First-principles data

AlPd3 (Pm-3m) | MACE-MPA-0 (machine-learned potential) | volume of the unit cell (4 atoms): 60.18 Å³